Calculated properties

C3H7N2O4PS in #14 | r2SCAN+rVV10 | minimum hydrogen–oxygen bond distance d_min 1.01 Å | minimum hydrogen–nitrogen bond distance d_min 1.02 Å | minimum carbon–hydrogen bond distance d_min 1.08 Å | minimum carbon–nitrogen bond distance d_min 1.32 Å | minimum phosphorus–oxygen bond distance d_min 1.51 Å | minimum carbon–sulfur bond distance d_min 1.73 Å